CsSiF5 (space group R3m) by r²SCAN+rVV10 → shear modulus 5 GPa, Young's modulus 14 GPa
LaAu4In3 (space group R-3m) by r²SCAN → shear modulus 17.2 GPa, Young's modulus 47.9 GPa, Poisson ratio 0.39, density 11.8 g/cm³, hydrostatic bulk modulus 63.6 GPa, universal anisotropy index 4.5
Zr3Ni2PdZn3 (space group P-62m) by r²SCAN → shear modulus 50.3 GPa, Young's modulus 135 GPa, Poisson ratio 0.34, density 7.99 g/cm³, hydrostatic bulk modulus 142 GPa, universal anisotropy index 0.62
Ti3Mo2SiC4 (space group P63/mmc) by r²SCAN → shear modulus 158 GPa, Young's modulus 395 GPa
IrGe2 (space group I4/mcm) by r²SCAN → shear modulus 57.3 GPa, Young's modulus 155 GPa, Poisson ratio 0.35, density 11.8 g/cm³, hydrostatic bulk modulus 173 GPa, universal anisotropy index 3.5
CaScMg6 (space group P4/mmm) by r²SCAN → shear modulus 19.3 GPa, Young's modulus 49.4 GPa, Poisson ratio 0.28, density 1.93 g/cm³, hydrostatic bulk modulus 37.1 GPa, universal anisotropy index 4.3
BaMg3In2 (space group C2/m) by r²SCAN → shear modulus 16.4 GPa, Young's modulus 42.5 GPa, Poisson ratio 0.30, density 4.18 g/cm³, hydrostatic bulk modulus 35.2 GPa, universal anisotropy index 2.4
Sm2(SeO3)3 (space group P-1) by r²SCAN → shear modulus 26.2 GPa, Young's modulus 65.2 GPa, Poisson ratio 0.24, density 5.34 g/cm³, hydrostatic bulk modulus 37.6 GPa, universal anisotropy index 2.1
Ag2ZnSnS4 (space group I-4) by r²SCAN → shear modulus 17 GPa, Young's modulus 47 GPa
Hf5In (space group P-62m) by r²SCAN → shear modulus 63.2 GPa, Young's modulus 159 GPa, Poisson ratio 0.26, density 12.6 g/cm³, hydrostatic bulk modulus 111 GPa, universal anisotropy index 0.00
LaCoN3 (space group C2/m) by r²SCAN → shear modulus 22 GPa, Young's modulus 61 GPa
KLaTe2 (space group R-3m) by r²SCAN → shear modulus 16 GPa, Young's modulus 40 GPa
Mg3WRh4 (space group I4/mmm) by r²SCAN → shear modulus 86.7 GPa, Young's modulus 221 GPa, Poisson ratio 0.27, density 9.43 g/cm³, hydrostatic bulk modulus 163 GPa, universal anisotropy index 0.10
Rb4Mo14N21 (space group P-6) by r²SCAN → shear modulus 59 GPa, Young's modulus 157 GPa
Sc2Co3Si (space group P63/mmc) by r²SCAN+rVV10 → shear modulus 67 GPa, Young's modulus 173 GPa
LiCaPO4 (space group Cmcm) by r²SCAN → shear modulus 42.1 GPa, Young's modulus 109 GPa
Na3Sb3O6(AsO4)2 (space group P21/c) by r²SCAN → shear modulus 57.9 GPa, Young's modulus 144 GPa, Poisson ratio 0.24, density 4.76 g/cm³, hydrostatic bulk modulus 92.2 GPa, universal anisotropy index 0.96
chalcopyrite CdSnSb2 by r²SCAN+rVV10 → shear modulus 20.1 GPa, Young's modulus 52.4 GPa, Poisson ratio 0.31, density 5.73 g/cm³, hydrostatic bulk modulus 44.9 GPa, universal anisotropy index 0.70
TaTcSi (space group P-62m) by r²SCAN → shear modulus 123 GPa, Young's modulus 318 GPa
K4Mg3H10 (space group I4/mmm) by r²SCAN → shear modulus 25.0 GPa, Young's modulus 58.8 GPa, Poisson ratio 0.18, density 1.69 g/cm³, hydrostatic bulk modulus 30.3 GPa, universal anisotropy index 0.21
LaMgRh (space group Pnma) by r²SCAN → shear modulus 23.1 GPa, Young's modulus 62.5 GPa, Poisson ratio 0.35, density 6.52 g/cm³, hydrostatic bulk modulus 70.1 GPa, universal anisotropy index 0.44
Sr3V2O6 (space group P-1) by r²SCAN+U → shear modulus 51.2 GPa, Young's modulus 135 GPa, Poisson ratio 0.32, density 5.25 g/cm³, hydrostatic bulk modulus 121 GPa, universal anisotropy index 2.0
ordered Sr0.5Ca0.5 (space group Pmmn) by r²SCAN → shear modulus 7.2 GPa, Young's modulus 18.5 GPa, Poisson ratio 0.29, density 2.14 g/cm³, hydrostatic bulk modulus 14.4 GPa, universal anisotropy index 5.8
LiVSiS3 (space group P-31m) by r²SCAN+rVV10 → shear modulus 39 GPa, Young's modulus 95 GPa